## GeAsTe (P-3m1)
r2SCAN+D4 results
net magnetic moment: 0.00 μB per atom

## Fe2RhSi (R-3m)
r2SCAN meta-GGA results
calculated band gap: 0.00 eV

## AuCuHgI4 (P222)
DFT (PBE) results
hole mass (harmonic mean over directions): 0.421 m_e
shear modulus (Hill average): 6.86 GPa
Young's modulus (Hill average): 17.93 GPa

## lithium hydrogen selenide (LiHSe) (P63/m)
DFT (PBE) results
net magnetic moment: 0.00 μB per atom